{"compound": "CsV2O4(IO3)3", "space_group": "Ima2", "method": "r2SCAN + SOC", "SOC-induced valence-band spin splitting [meV]": 2, "spin-orbit-induced spin splitting in the conduction band [meV]": 0.00}
{"compound": "La2InGa2", "space_group": "Cmmm", "method": "r²SCAN", "abs(CQ) for In [MHz]": 98.1, "highest nuclear quadrupole resonance frequency of indium [MHz]": 16.3, "main component Vzz of the EFG tensor at Ga [×10²¹ V/m²]": 4.42, "asymmetry parameter η of the Ga EFG tensor": 0.86, "abs(CQ) for Ga [MHz]": 18.3, "highest nuclear quadrupole resonance frequency of gallium [MHz]": 10.2}
{"compound": "cubic KCdF3", "system": "free holes", "method": "r2SCAN + SOC", "thermoelectric power (TEP) at 900 K with doping of 1e+18 per cubic centimetre [μV/K]": 786, "thermoelectric power (TEP) at 900 K with doping of 1e+19 per cubic centimetre [μV/K]": 588, "thermoelectric power (TEP) at 900 K with doping of 1e+20 per cubic centimetre [μV/K]": 389, "thermoelectric power (TEP) at 900 K with doping of 1e+21 per cubic centimetre [μV/K]": 191}
{"compound": "LaAlGe", "space_group": "P63/mmc", "method": "r²SCAN", "mean Bader basin volume V_Bader of La [Å3]": 24.3, "mean Bader basin volume V_Bader of Al [Å3]": 14.3, "mean Bader basin volume V_Bader of Ge [Å3]": 32.5}
{"compound": "CsScGe2Br8", "space_group": "P-3", "method": "r2SCAN+rVV10", "abs(CQ) for Sc [MHz]": 0.540, "highest nuclear quadrupole resonance frequency of scandium [MHz]": 0.116, "main component Vzz of the EFG tensor at Ge [×10²¹ V/m²]": -14.1, "asymmetry parameter η of the Ge EFG tensor": 0.00, "abs(CQ) for Ge [MHz]": 66.7, "highest nuclear quadrupole resonance frequency of germanium [MHz]": 11.1}
{"compound": "BaMg2Ge2", "space_group": "I4/mmm", "method": "r²SCAN", "heat of formation [eV per atom]": -0.56}
{"compound": "HoGa2", "space_group": "P6/mmm", "system": "(10-11) surface", "method": "r²SCAN", "γ_surf [J/m²]": 1.14}
{"compound": "K4PaNp3S8", "space_group": "R-3m", "method": "r2SCAN+rVV10", "ρλ product along the least favorable axis [×10⁻¹⁶ Ω m²]": 126, "transport spin polarization Pt [%]": 100}